Computed values

formula  symmetry  method  unit-cell volume (4 atoms) [Å³]
TiTaMoAl  P4mm  PBEsol  64.21